Computed values

r²SCAN gives monoclinic Ca3NiGa3 [C2/m] an enthalpy of formation of -0.48 eV atom⁻¹.
HSE predicts that tetragonal CsK2AsO4 [I-42m] has an enthalpy of formation of -1.73 eV atom⁻¹.
GGA-PBEsol predicts that SrHf2Pt2 [I4/mmm] has an enthalpy of formation of -0.81 eV atom⁻¹.
r²SCAN gives LaY2Pd [Pnma] an enthalpy of formation of -0.46 eV atom⁻¹.
r2SCAN+U gives tetragonal Cs2PbCuF6 [I4/mmm] an enthalpy of formation of -2.55 eV atom⁻¹.
r2SCAN+rVV10 gives triclinic C20H14N2O8 [P-1] an enthalpy of formation of -0.29 eV atom⁻¹.
r2SCAN+U+rVV10 predicts that tetragonal Rb2NiBr4Cl2 [I4/mmm] has an enthalpy of formation of -1.15 eV atom⁻¹.
HSE predicts that tetragonal Co4Ag2AlSn [P4/mmm] (1 + 1 superlattice) (remark: doubtful: it includes the strain energy of another functional's geometry) has an enthalpy of formation of 0.14 eV atom⁻¹.
r²SCAN predicts that RbURuO6 [Imma] has an enthalpy of formation of -2.25 eV atom⁻¹.
r²SCAN predicts that tetragonal Ho5ZnSe4 [I4/m] has an enthalpy of formation of -1.70 eV atom⁻¹.
r2SCAN+U+rVV10 gives tetragonal K4VCl6 [P4/mnc] an enthalpy of formation of -2.06 eV atom⁻¹.
r2SCAN-L gives V6IrGe [Pm-3] an enthalpy of formation of -0.39 eV atom⁻¹.
r²SCAN gives monoclinic Ag3Au4Zn2 [C2/m] an enthalpy of formation of -0.12 eV atom⁻¹.
r²SCAN predicts that tetragonal lithium cyanamide [I4/mmm] has an enthalpy of formation of -0.77 eV atom⁻¹.
r2SCAN+rVV10 predicts that monoclinic tin tetrachloride [P21/c] has an enthalpy of formation of -1.18 eV atom⁻¹.
GGA-PBEsol gives Ba7HoCu16O16 [I-42m] an enthalpy of formation of -1.37 eV atom⁻¹.